Calculated properties

r²SCAN gives Co5Pt6Cu (space group #65) an energy above hull of 14 meV/atom, a cohesive energy of 5.27 eV/atom, a states at Fermi level of 0.67 per eV per atom, an unenhanced Sommerfeld coefficient of 19.0 mJ/(mol K²), a density of 15.74 g/cm³ and a formation energy with spin-orbit coupling of -0.122 eV/atom.
r²SCAN gives Li3Pb (space group Fm-3m) an energy above hull of 1 meV/atom, a cohesive energy of 2.27 eV/atom, a states at Fermi level of 0.31 per eV per atom, an unenhanced Sommerfeld coefficient of 2.96 mJ/(mol K²), a density of 5.12 g/cm³ and a formation energy with spin-orbit coupling of -0.416 eV/atom. In experiments on Li3Pb (Fm-3m), the density is 5.06 g/cm³ (β-Li3Bi type, X-ray density, X-ray diffraction).
r²SCAN predicts that SrHfTiIr2 (space group #119) has an energy above hull of 70 meV/atom, a cohesive energy of 6.16 eV/atom, a states at Fermi level of 0.77 per eV per atom, an unenhanced Sommerfeld coefficient of 9.05 mJ/(mol K²), a density of 10.8 g/cm³ and a formation energy with spin-orbit coupling of -0.747 eV/atom.
r²SCAN+U predicts that Mg2MnTaO6 (space group P1) has a vibrational entropy (50 K) of 6 J/(mol K), a vibrational entropy (100 K) of 31 J/(mol K), a vibrational entropy (200 K) of 101 J/(mol K), a vibrational entropy (298 K) of 167 J/(mol K), a vibrational entropy (600 K) of 315 J/(mol K) and a vibrational entropy (1000 K) of 436 J/(mol K).
PBEsol+DMFT predicts that ZrNbGaC (space group #187) (P-6m2 order with 33% unlike pairs) has an electronic heat capacity coefficient γ of 3.204 mJ/(mol K²).
r²SCAN+rVV10 predicts that HgGeS (space group #156) has a vibrational entropy (50 K) of 45.3 J/(mol K), a vibrational entropy (100 K) of 77.1 J/(mol K), a vibrational entropy (200 K) of 118.8 J/(mol K), a vibrational entropy (298 K) of 146.1 J/(mol K), a vibrational entropy (600 K) of 196.8 J/(mol K) and a vibrational entropy (1000 K) of 234.9 J/(mol K).
r²SCAN predicts that RhCu3 (space group #12) has an energy above hull of 37 meV/atom, a cohesive energy of 4.24 eV/atom, a states at Fermi level of 0.52 per eV per atom, an unenhanced Sommerfeld coefficient of 4.92 mJ/(mol K²) and a density of 10.01 g/cm³.
r²SCAN gives Zr4Ru2In5 (space group #10) an energy above hull of 23 meV/atom, a cohesive energy of 4.78 eV/atom, a states at Fermi level of 0.56 per eV per atom, an unenhanced Sommerfeld coefficient of 14.6 mJ/(mol K²) and a density of 8.12 g/cm³.